Calculated properties

Compound; Space group; Functional; Result
dolomite CaMgC2O6; R-3; PBE; "unit cell volume (hexagonal axes) 330.4 Å³; number of atoms in the cell 30"
Hf-Ru-Zn compound Hf2RuZn; P4/mmm; PBEsol; "unit cell volume 67.92 Å³; number of formula units Z 1; volume per atom 16.98 Å³"
Na2NiN (sodium nickel nitride); P-3m1; r2SCAN; unit cell volume (4 atoms) 61.52 Å³
Mg2SnS2Te; P3m1; r2SCAN; "unit cell volume 136.3 Å³; number of atoms in the cell 6"
AgBa2TaO6 (silver barium tantalum oxide); Fm-3m; PBE; unit cell volume (40 atoms) 586.0 Å³
TaW3Mo2N6; P3m1; PBEsol; "unit cell volume 121.7 Å³; number of formula units Z 1"
Ba2PtNiSb2 (barium platinum nickel antimonide); P-6m2; PBEsol; "unit cell volume 168.5 Å³; number of atoms in the cell 6"
AlGa3O6 (aluminum gallium oxide); R3; PBE; "unit cell volume (hexagonal axes) 310.5 Å³; number of atoms in the cell 30"
ScOsO4 (scandium osmium oxide); I41md; r2SCAN; unit cell volume (Z = 4) 274.1 Å³
Hf-Au-Al compound HfAuAl; P-62m; r2SCAN+D3(BJ)-ATM; "unit cell volume 162.1 Å³; number of formula units Z 3"
Sc2CO; R-3m; r2SCAN; "unit cell volume (hexagonal axes) 144.7 Å³; number of atoms in the cell 12; volume per atom 12.05 Å³"
TiZrTaSe6 (titanium zirconium tantalum selenide); P3m1; rVV10; "unit cell volume 213.3 Å³; number of atoms in the cell 9; volume per atom 23.70 Å³"